First-principles data

Within r2SCAN shifted to the HSE06 gap, RbHTeOF4 (C2/c) is found to have a refractive index at 589 nm nearly normal to the bc plane of 1.54, an index of refraction along b at a wavelength of 589 nm of 1.57 and a refractive index (589 nm, 5° from c) of 1.58.
Within hybrid DFT (HSE06), anti-Ruddlesden–Popper Ba4As2O (101) (I4/mmm) (terminated by BaO over Ba, from the bulk band edges) is found to have a VBM depth below vacuum of 2.2 eV.
Co2AlSi2 (P-3m1) ((10-10) biaxial strain, ε = +0.75%) was studied in PBEsol+DMFT, where its largest lasting magnetic moment of any d shell in the paramagnetic regime equals 0.054 μB, its max. d-shell μ_inst equals 1.289 μB and its ratio of the quasiparticle effective mass to the band mass equals 1.189.
melt-quenched amorphous HfAlZrON (25.5 at.% Hf, 7.5 at.% Al, 4.5 at.% Zr, 45 at.% O and 17.5 at.% N) was studied in r2SCAN+rVV10 (remark: a learned potential made the glass), where its 300 K min. thermal conductivity (Cahill-Pohl) equals 0.99 W m-1 K-1, its high-temperature k_min from the Cahill model equals 1.1 W m-1 K-1, its vL equals 5.31 km s⁻¹ and its transverse sound velocity equals 2.73 km s⁻¹.
PbMg2ZnSeTe3 (Amm2) (keeping the HgMg2ZnSeTe3 lattice) was studied in vdW-DF3-opt1, where its density of states within about 0.2 eV of the Fermi energy equals 0.211 states/eV per atom.
Within DFT (r2SCAN), Ca6Ir2In (Immm) is found to have a ΔE_hull of 23 meV per atom, a cohesive energy (E_coh) of 3.63 eV atom⁻¹, a D_calc of 4.83 g/cm^3 and a spin-orbit-corrected formation energy per atom of -0.377 eV atom⁻¹.
Within DFT (r2SCAN), MgRh2Al (P4/mmm) is found to have a formation energy from the elements of -0.9 eV atom⁻¹.
Ra2SrUO6 (P21/c) was studied in r2SCAN shifted to the HSE06 gap, where its index of refraction along b at a wavelength of 589 nm equals 1.97, its refractive index at 589 nm nearly normal to the ab plane equals 1.97 and its refractive index n at 10° from [100] (λ = 589 nm) equals 1.98.
InGa2AlN2As2 (Pm) (at 2 GPa) was studied in DFT (r2SCAN), where its lowest zone-center optical phonon frequency (negative if imaginary) equals 54.37 cm⁻¹.
CrRh6Pd (P4/mmm) was studied in DFT (r2SCAN), where its net magnetic moment μ equals 0.1 μB/atom.
Rb2PaPu2Se6 (C2/m) was studied in r2SCAN+rVV10, where its electron effective mass along the a axis equals 13 m_0 and its electron effective mass along [010] equals 21 m_0.
Ba2SrNa (F-43m) was studied in DFT (PBEsol), where its lowest zone-center optical phonon frequency (negative if imaginary) equals 63.69 cm⁻¹.